Computed values

compound; space group; case; functional; remark; result
BaAg(SO4)2; C2/m; -; DFT-r2SCAN; -; "effective mass of holes at an angle of 10° to [101] 6.8 m₀; hole effective mass along b 8.0 m₀; effective mass of holes at an angle of 14° to [10−1] 16 m₀"
YLuAg2Te4; P-3m1; (1+1) SL; optB88-vdW; doubtful: it includes the strain energy of another functional's geometry; formation energy per atom -0.90 eV per atom
Nd2S3; Pnma; -; DFT-r2SCAN; -; "one-dimensional rms displacement of Nd atoms at 0 K 0.035 Å; one-dimensional rms displacement of S atoms at 0 K 0.051 Å"
CuAuF6; R-3; -; DFT-r2SCAN; -; magnetization M 0.00 Bohr magnetons per atom
KTP-type KSnO(PO4); -; antisite tin on the potassium sublattice (Sn(K)), Wyckoff site 4a, x = 0.13, y = 0.78, z = 0.26; r2SCAN with HSE06 band edges; further charges may be stable; "ZPL of the conduction-band-to-defect transition (initial charge state +2) 4.46 eV; structural relaxation energy after a defect of charge +2 captures an electron 1.35 eV; mean phonon energy E_ph for capture of an electron by the +2 charge state 61 meV; Huang–Rhys factor S (lower bound, electron capture, q = +2) 22.1; classical barrier for nonradiative electron capture in the +2 charge state 1.80 eV; emission maximum assuming radiative electron capture by a center of charge +2 3.11 eV"
Sc5HfC4; C2/m; -; DFT-r2SCAN; -; cell volume per atom 15.5 Å^3/atom
HgBiAs; Cmcm; -; r2SCAN+rVV10; -; "V_zz at the Bi nucleus 25.4 ×10²¹ V/m²; asymmetry parameter of the electric field gradient at Bi 0.51; abs(C_Q) for Bi 259 MHz; Bi NQR frequency ν_NQR (highest line) 42.2 MHz; V_zz at the As nucleus -2.73 ×10²¹ V/m²; asymmetry parameter of the electric field gradient at As 0.47"
K3In(IO3)6; P-1; -; DFT-r2SCAN; -; "G 21.3 GPa; Young modulus 51.8 GPa; Poisson ratio (ν) 0.21; calculated density 4.54 g cm⁻³; bulk modulus (K) 29.6 GPa; universal anisotropy index A^U 0.33"
Ta4SbC2As; P-6m2; -; DFT-HSE06; -; formation energy per atom -0.58 eV per atom
La3Ir8Sn; R3m; -; DFT-r2SCAN; -; "average volume of lanthanum atoms by Bader partitioning 18.5 Å^3; average volume of iridium atoms by Bader partitioning 18.9 Å^3; average volume of tin atoms by Bader partitioning 18.5 Å^3"
rock-salt TmN (100)/C-type Lu2O3 (100) interface; -; -; r2SCAN+rVV10; -; "interfacial work of separation 1.07 J m⁻²; minimum distance across the interface d_min 2.07 Å; interface dipole potential 0.08 eV"
Rb2K2Au2O; Immm; -; DFT-r2SCAN; -; "electron m* (∥ b) 0.33 m₀; electron effective mass along [001] 0.44 m₀; conduction-band effective mass along a 0.63 m₀"